Computed values

Crystal & Space group & Theory & Result \\
\hline
orthorhombic Sn$_6$RhSc$_2$ & Cmmm, no. 65 & DFT-r2SCAN & G 37.1 GPa; Young's modulus 95.4 GPa; negative ratio of transverse to axial strain 0.29; theoretical density 7.29 g/cm3; incompressibility K 73.9 GPa; universal anisotropy factor A$_U$ 0.40 \\
orthorhombic Ga$_6$Mg$_5$Sc & Immm, no. 71 & DFT-r2SCAN & G 31.5 GPa; Young's modulus 80.5 GPa; negative ratio of transverse to axial strain 0.28; theoretical density 4.41 g/cm3; incompressibility K 59.9 GPa; universal anisotropy factor A$_U$ 0.32 \\
SrCaPd5As2 & P4/mmm & DFT-r2SCAN & G 28.3 GPa; Young's modulus 72.5 GPa; negative ratio of transverse to axial strain 0.28; theoretical density 7.92 g/cm3; incompressibility K 53.8 GPa; universal anisotropy factor A$_U$ 1.7 \\
double perovskite calcium magnesium tungstate & - & DFT-r2SCAN & G 86.9 GPa; Young's modulus 219 GPa; negative ratio of transverse to axial strain 0.26; theoretical density 5.52 g/cm3; incompressibility K 150 GPa; universal anisotropy factor A$_U$ 0.07 \\
trigonal Mg$_5$BaSb$_4$ & P$\bar{3}$m1, no. 164 & r2SCAN+rVV10 & G 20.4 GPa; Young's modulus 53.1 GPa; negative ratio of transverse to axial strain 0.30; theoretical density 4.27 g/cm3; incompressibility K 43.9 GPa; universal anisotropy factor A$_U$ 0.47 \\
BaMg6Zn2 & P4/mmm & DFT-r2SCAN & G 19.0 GPa; Young's modulus 48.6 GPa; negative ratio of transverse to axial strain 0.28; theoretical density 3.12 g/cm3; incompressibility K 36.7 GPa; universal anisotropy factor A$_U$ 4.0 \\
orthorhombic YLa$_3$Ge$_2$ & Immm, no. 71 & DFT-r2SCAN & G 30.3 GPa; Young's modulus 76.7 GPa; negative ratio of transverse to axial strain 0.26; theoretical density 6.08 g/cm3; incompressibility K 53.6 GPa; universal anisotropy factor A$_U$ 0.24 \\
trigonal In$_{13}$P$_{11}$S$_3$ & P3, no. 143 & DFT-r2SCAN & G 28 GPa; Young's modulus 72 GPa \\
C30H30Er2N2O16 & P-1 & r2SCAN+rVV10 & G 10.1 GPa; Young's modulus 26.4 GPa; negative ratio of transverse to axial strain 0.31; theoretical density 2.17 g/cm3; incompressibility K 18.4 GPa; universal anisotropy factor A$_U$ 9.4 \\
pyrite-type palladium diselenide & - & DFT-r2SCAN & G 13 GPa; Young's modulus 38 GPa \\
rhombohedral Zr$_6$Ag$_7$F$_{31}$ & R$\bar{3}$, no. 148 & DFT-r2SCAN & G 27.8 GPa; Young's modulus 75.7 GPa; negative ratio of transverse to axial strain 0.36; theoretical density 5.73 g/cm3; incompressibility K 88.0 GPa; universal anisotropy factor A$_U$ 0.16 \\
hexagonal Ga$_2$MgP$_2$ & P6$_3$/mmc, no. 194 & DFT-r2SCAN & G 49.3 GPa; Young's modulus 122 GPa; negative ratio of transverse to axial strain 0.24; theoretical density 3.90 g/cm3; incompressibility K 76.7 GPa; universal anisotropy factor A$_U$ 0.20 \\